## CaWO4 (space group P2/c), at 300 K
r2SCAN results
ω at 50% κ_ph accumulation: 64 cm-1
ω at 90% κ_ph accumulation: 318 cm-1

## Pd3As2S8 (space group P-3m1), at 300 K
r2SCAN+rVV10 results
ω at 50% κ_ph accumulation: 28 cm-1
ω at 90% κ_ph accumulation: 117 cm-1

## Ca3TaN3 (space group Cmcm), at 300 K
r2SCAN results
ω at 50% κ_ph accumulation: 58 cm-1
ω at 90% κ_ph accumulation: 191 cm-1

## Gd2Si2O7 (space group C2/m), at 300 K
r2SCAN results
ω at 50% κ_ph accumulation: 60 cm-1
ω at 90% κ_ph accumulation: 199 cm-1

## chalcopyrite-type LiPN2, at 600 K
r2SCAN results
ω at 50% κ_ph accumulation: 157 cm-1
ω at 90% κ_ph accumulation: 359 cm-1

## Y3VO6 (space group R-3), at 300 K
r2SCAN+U results
ω at 50% κ_ph accumulation: 71 cm-1
ω at 90% κ_ph accumulation: 191 cm-1

## LaAlTe3 (space group C2/m), at 600 K
r2SCAN+rVV10 results
ω at 50% κ_ph accumulation: 30 cm-1
ω at 90% κ_ph accumulation: 91 cm-1

## Mo5Ge3 (space group I4/mcm), at 600 K
r2SCAN results
ω at 50% κ_ph accumulation: 85 cm-1
ω at 90% κ_ph accumulation: 203 cm-1

## LiAlB2O5 (space group C2/c), at 300 K
r2SCAN results
ω at 50% κ_ph accumulation: 60 cm-1

## alpha-pentatantalum trisilicide (space group I4/mcm), at 300 K
r2SCAN results
ω at 50% κ_ph accumulation: 90 cm-1
ω at 90% κ_ph accumulation: 138 cm-1

## CsYCdTe3 (space group Cmcm), at 300 K
r2SCAN+rVV10 results
ω at 50% κ_ph accumulation: 33 cm-1
ω at 90% κ_ph accumulation: 105 cm-1

## Mg2TiSnO6 (space group R3), at 600 K
r2SCAN results
ω at 50% κ_ph accumulation: 81 cm-1
ω at 90% κ_ph accumulation: 217 cm-1